Simulation summary

Calculations on Zr5ZnSb9 (P4/n) with DFT-r2SCAN yield a mean Bader basin volume (Zr) of 15.8 Å³, a mean Bader basin volume (Zn) of 16.8 Å³ and a mean Bader basin volume (Sb) of 28.5 Å³. With DFT-r2SCAN, we obtain for intermetallic CaMg₆Cu₆ (Immm, orthorhombic) a mean Bader basin volume (Ca) of 14.5 Å³, a mean Bader basin volume (Mg) of 7.8 Å³ and a mean Bader basin volume (Cu) of 26.0 Å³. Calculations on C5H12ClNO2 (P21) with r2SCAN+rVV10 yield a mean Bader basin volume (C) of 7.5 Å³, a mean Bader basin volume (H) of 5.1 Å³, a mean Bader basin volume (O) of 17.7 Å³, a mean Bader basin volume (N) of 12.5 Å³ and a mean Bader basin volume (Cl) of 34.2 Å³. Calculations on BaHgBe2F8 (C2/m) with DFT-r2SCAN yield a mean Bader basin volume (Ba) of 24.7 Å³, a mean Bader basin volume (Hg) of 18.3 Å³, a mean Bader basin volume (Be) of 1.3 Å³ and a mean Bader basin volume (F) of 15.3 Å³. Calculations on LaFeBN (P4/nmm, tetragonal) with DFT-r2SCAN yield a mean Bader basin volume (La) of 18.5 Å³, a mean Bader basin volume (Fe) of 12.8 Å³, a mean Bader basin volume (B) of 8.1 Å³ and a mean Bader basin volume (N) of 14.1 Å³. With DFT-r2SCAN, we obtain for Hf₄Fe₄Ge₇ (hafnium iron germanide) (I4/mmm, tetragonal) a mean Bader basin volume (Hf) of 14.4 Å³, a mean Bader basin volume (Fe) of 11.8 Å³ and a mean Bader basin volume (Ge) of 17.9 Å³. Calculations on Cs₂LiCrS₄ (cesium lithium chromium sulfide) (Fddd, orthorhombic) with r2SCAN+rVV10 yield a mean Bader basin volume (Cs) of 38.4 Å³, a mean Bader basin volume (Li) of 3.3 Å³, a mean Bader basin volume (Cr) of 10.0 Å³ and a mean Bader basin volume (S) of 35.5 Å³. Calculations on Cs₂LiLa(BO₃)₂ (Pbcm, orthorhombic) with DFT-r2SCAN yield a mean Bader basin volume (Cs) of 32.5 Å³, a mean Bader basin volume (Li) of 3.0 Å³, a mean Bader basin volume (La) of 18.8 Å³, a mean Bader basin volume (B) of 1.6 Å³ and a mean Bader basin volume (O) of 16.9 Å³. Calculations on Pd14GaGe (Amm2) with DFT-r2SCAN yield a mean Bader basin volume (Pd) of 15.3 Å³, a mean Bader basin volume (Ga) of 11.2 Å³ and a mean Bader basin volume (Ge) of 12.7 Å³. With r2SCAN+rVV10, we obtain for SrAu₂Te₂ (strontium gold telluride) (P3̄m1, trigonal) a mean Bader basin volume (Sr) of 19.0 Å³, a mean Bader basin volume (Au) of 28.8 Å³ and a mean Bader basin volume (Te) of 35.0 Å³. Calculations on Ba₃SnNb₂O₉ (barium tin niobium oxide) (P3̄m1, trigonal) with DFT-r2SCAN yield a mean Bader basin volume (Ba) of 23.4 Å³, a mean Bader basin volume (Sn) of 17.4 Å³, a mean Bader basin volume (Nb) of 9.0 Å³ and a mean Bader basin volume (O) of 14.0 Å³. Calculations on intermetallic EuPd (Cmcm, orthorhombic) with DFT-r2SCAN yield a mean Bader basin volume (Eu) of 21.4 Å³ and a mean Bader basin volume (Pd) of 28.3 Å³. With r2SCAN+U, we obtain for CuCoF₄ (copper cobalt fluoride) (Cmmm, orthorhombic) a mean Bader basin volume (Cu) of 8.9 Å³, a mean Bader basin volume (Co) of 9.2 Å³ and a mean Bader basin volume (F) of 12.5 Å³. With DFT-r2SCAN, we obtain for intermetallic Ca₃Zn₄Ga₂ (C2/m, monoclinic) a mean Bader basin volume (Ca) of 15.5 Å³, a mean Bader basin volume (Zn) of 23.5 Å³ and a mean Bader basin volume (Ga) of 26.2 Å³. With r2SCAN+U, we obtain for NaCo(CO₃)(PO₄) (P2₁, monoclinic) a mean Bader basin volume (Na) of 9.0 Å³, a mean Bader basin volume (Co) of 7.0 Å³, a mean Bader basin volume (C) of 3.3 Å³, a mean Bader basin volume (P) of 2.8 Å³ and a mean Bader basin volume (O) of 15.3 Å³. With DFT-r2SCAN, we obtain for intermetallic La₂MgNi₃Sn₄ (P4̄m2, tetragonal) a mean Bader basin volume (La) of 23.2 Å³, a mean Bader basin volume (Mg) of 6.6 Å³, a mean Bader basin volume (Ni) of 18.0 Å³ and a mean Bader basin volume (Sn) of 27.2 Å³.